Calculated properties

[r2SCAN+rVV10] amorphous Hf0.64Sr0.36Ox (remark: a learned potential made the glass): volumetric mass density = 7.451 g/cm3, Young's modulus = 100.509 GPa, average number of nearest neighbors per cation = 6.311, average bond distance = 2.278 Å, per-atom formation energy = -3.602 eV per atom